Computed values

According to PBEsol, AsCuSiZr (No. 129) has a volume of the conventional unit cell of 125.8 Å³ and a number of formula units Z of 2.
At the PET-OMat-S (machine-learned potential) level, Fe6SiZn (No. 123) shows a volume of the conventional unit cell (8 atoms) of 91.33 Å³.
At the PBEsol level, BY3 (No. 166) shows a unit-cell volume (hexagonal axes, Z = 3) of 306.7 Å³.
At the SevenNet-l3i5+D3(BJ) (machine-learned potential) level, Bi2Sb2SeTe5 (No. 8) shows a unit cell volume of 630.7 Å³ and a number of atoms in the cell of 20.
According to r²SCAN+rVV10, MgZrSi (P4/nmm) has a cell volume of 110.2 Å³ and a number of formula units Z of 2.
At the r²SCAN+rVV10 level, alpha-Ta2C (P-3m1) shows a volume of the unit cell of 41.13 Å³ and a number of formula units Z of 1.
According to PBEsol, HfO6SnZr (No. 107) has a volume of the unit cell (18 atoms) of 194.6 Å³.
According to PBE+U, HfO6Pb2Ti (No. 25) has a cell volume of 140.2 Å³, a number of formula units Z of 1 and a volume per atom of 14.02 Å³.
At the PET-OMAD-S (machine-learned potential) level, IrSc6Se2 (No. 189) shows a volume of the conventional unit cell of 175.2 Å³, a number of formula units Z of 1 and a volume per atom of 19.46 Å³.
According to r2SCAN, ZrNi12B6 (R-3m) has a unit cell volume (hexagonal axes, 57 atoms) of 548.3 Å³ and a volume per atom of 9.620 Å³.
At the r2SCAN level, Cr2NZn (No. 160) shows a unit-cell volume (hexagonal axes) of 138.0 Å³ and a number of formula units Z of 3.
At the r2SCAN level, Cr3CuNi12 (No. 123) shows a volume of the unit cell (Z = 1) of 174.6 Å³.